Computed values

When MgZn2CdS2Se2 in Pm is calculated with HSE06, the calculated E_gap is 2.61 eV.
We ran r2SCAN on SrIrZnGa in R3m and found that its calculated E_gap is 0.00 eV.
We ran HSE06 on RbAg2VBr6 in P1 and found that its calculated E_gap is 1.70 eV.
When MgTi8S16 in P-3m1 is calculated with HSE06, the calculated E_gap is 0.00 eV.
When Hf2Al6Ge in C2/m is calculated with r2SCAN, the calculated E_gap is 0.00 eV.
When NdRe2Si2B in P4/mmm is calculated with r2SCAN (remark: 4f levels left out), the calculated E_gap is 0.00 eV.
When C4H20B4Cl2N2O6 in P-1 (at 1 GPa) is calculated with HSE06+D3, the calculated E_gap is 5.37 eV.
We ran r²SCAN+rVV10 on L12 Ni3Fe in Pm-3m (-2% uniaxial strain along [110]) and found that its calculated E_gap is 0.00 eV.
We ran r²SCAN+rVV10 on Ag3BiSe3 in R-3 and found that its calculated E_gap is 1.09 eV.
We ran HSE06+D3(BJ) on Cu4Sb4SeS3Te4 in Pm and found that its calculated E_gap is 0.83 eV.
We ran r²SCAN+D3(BJ) on TiPt2Se6 in P-3m1 (at 4 GPa) and found that its calculated E_gap is 0.00 eV.
We ran r2SCAN on BeSnAsP in I212121 and found that its calculated E_gap is 0.99 eV.